{"formula": "Fd-3m SrPd2(100) on Cmcm AgCuS(010)", "xc": "r²SCAN+rVV10", "smallest cross-interface atomic separation [Å]": 2.39, "interface dipole Δ [eV]": -2.63}
{"formula": "I4/mmm TiAl3(001) on C2/c Ba2ZnO3(001)", "xc": "r²SCAN+rVV10", "smallest cross-interface atomic separation [Å]": 1.82, "interface dipole Δ [eV]": 2.58}
{"formula": "P63/mmc Zn(0001) on Fmmm Cs2P3(111)", "xc": "r²SCAN+rVV10", "smallest cross-interface atomic separation [Å]": 2.46, "interface dipole Δ [eV]": 1.81}
{"formula": "Pb(111)/Bi2Se3(0001)", "xc": "r²SCAN+rVV10", "smallest cross-interface atomic separation [Å]": 3.28, "interface dipole Δ [eV]": -0.913}
{"formula": "RuAl(110)/CuInO2(01-12)", "xc": "r²SCAN+rVV10", "smallest cross-interface atomic separation [Å]": 1.84, "interface dipole Δ [eV]": 0.64}
{"formula": "LaZn5(10-10)/CuAlTe2(001)", "xc": "r²SCAN+rVV10", "smallest cross-interface atomic separation [Å]": 2.49, "interface dipole Δ [eV]": -1.19}
{"formula": "Ba2Nb5O9(001)/LiO(10-10)", "xc": "r²SCAN+rVV10", "smallest cross-interface atomic separation [Å]": 1.95, "interface dipole Δ [eV]": -1.81}
{"formula": "Y2C3(110)/tetragonal PbTiO3(100)", "xc": "r²SCAN+rVV10", "smallest cross-interface atomic separation [Å]": 2.03, "interface dipole Δ [eV]": -0.41}
{"formula": "GaSb(100)/CuInTe2(001), lattice match 2", "xc": "r²SCAN+rVV10", "min. cross-interface atomic distance [Å]": 2.52}
{"formula": "I-4 ZnIn2Te4(100) on F-43m BP(100)", "xc": "r²SCAN+rVV10", "smallest cross-interface atomic separation [Å]": 2.21, "interface dipole Δ [eV]": -0.13}
{"formula": "TiSe(10-10)/HfSiO4(101)", "xc": "r²SCAN+rVV10", "smallest cross-interface atomic separation [Å]": 2.77, "interface dipole Δ [eV]": -0.316}
{"formula": "Au(110)/Bi2In4S9(101), lattice match 3", "xc": "r²SCAN+rVV10", "smallest cross-interface atomic separation [Å]": 2.44, "interface dipole Δ [eV]": 0.975}
{"formula": "Rh2P(110)/cubic GaN(110)", "xc": "r²SCAN+rVV10", "smallest cross-interface atomic separation [Å]": 1.71, "interface dipole Δ [eV]": 0.00}
{"formula": "Ta2C(10-10)/NbP(001)", "xc": "r²SCAN+rVV10", "smallest cross-interface atomic separation [Å]": 2.08}
{"formula": "P63/mmc TaS2(0001) on Pnma LaYO3(100)", "xc": "r²SCAN+rVV10", "smallest cross-interface atomic separation [Å]": 1.61, "interface dipole Δ [eV]": 2.09}
{"formula": "IrF3(10-11)/MnF2(100)", "xc": "r²SCAN+rVV10", "smallest cross-interface atomic separation [Å]": 2.01}
{"formula": "Hf(10-11)/rhombohedral CuAlO2(11-20)", "xc": "r²SCAN+rVV10", "smallest cross-interface atomic separation [Å]": 2.00, "interface dipole Δ [eV]": 0.431}
{"formula": "Fm-3m NaCl(100) on Pm-3m KMgH3(100)", "xc": "r²SCAN+rVV10", "smallest cross-interface atomic separation [Å]": 2.46}
{"formula": "R-3m LiPb(11-20) on P-3m1 BaMg2As2(0001)", "xc": "r²SCAN+rVV10", "smallest cross-interface atomic separation [Å]": 2.67, "interface dipole Δ [eV]": 0.30}
{"formula": "HfRu(111)/FeBO3(0001)", "xc": "r²SCAN+rVV10", "smallest cross-interface atomic separation [Å]": 2.16, "interface dipole Δ [eV]": -2.08}
{"formula": "MgB2(10-11)/SrBi2O4(100)", "xc": "r²SCAN+rVV10", "smallest cross-interface atomic separation [Å]": 1.40, "interface dipole Δ [eV]": 1.40}
{"formula": "BaAu2P4(001)/CdTe(110)", "xc": "r²SCAN+rVV10", "smallest cross-interface atomic separation [Å]": 2.53}
{"formula": "Cu(111)/Y2SiO5(20-1)", "xc": "r²SCAN+rVV10", "smallest cross-interface atomic separation [Å]": 1.97, "interface dipole Δ [eV]": 1.48}
{"formula": "Pd3B(110)/NbAs(001)", "xc": "r²SCAN+rVV10", "smallest cross-interface atomic separation [Å]": 2.34}
{"formula": "Cmcm ZrSi(010) on Fm-3m SrS(100)", "xc": "r²SCAN+rVV10", "smallest cross-interface atomic separation [Å]": 2.74, "interface dipole Δ [eV]": 1.27}
{"formula": "NbAs(001)/Fe(110)", "xc": "r²SCAN+rVV10", "smallest cross-interface atomic separation [Å]": 2.56}
{"formula": "Fm-3m Pd(100) on Pm-3m SrTiO3(100)", "xc": "r²SCAN+rVV10", "smallest cross-interface atomic separation [Å]": 2.15, "interface dipole Δ [eV]": 0.692}
{"formula": "TiAl(110)/InSe(0001) (P-6m2)", "xc": "r²SCAN+rVV10", "smallest cross-interface atomic separation [Å]": 2.53, "interface dipole Δ [eV]": -0.879}
{"formula": "Al(100)/PbSe(100)", "xc": "r²SCAN+rVV10", "smallest cross-interface atomic separation [Å]": 2.72}
{"formula": "Ta5B6(010)/Cu3PSe4(110)", "xc": "r²SCAN+rVV10", "smallest cross-interface atomic separation [Å]": 1.99}
{"formula": "Co2FeAl(111)/CrCl3(0001)", "xc": "r²SCAN+rVV10", "smallest cross-interface atomic separation [Å]": 2.28, "interface dipole Δ [eV]": -1.60}
{"formula": "TiSi(210)/ZnWO4(010)", "xc": "r²SCAN+rVV10", "smallest cross-interface atomic separation [Å]": 2.01, "interface dipole Δ [eV]": 0.33}